First-principles data

DFT (r2SCAN) gives tetragonal YZrGa (No. 139) a spin polarisation at Fermi level of -7 %.
r²SCAN+U gives Ra2YbMoO6 (R-3m) a spin polarisation at Fermi level of -100 %.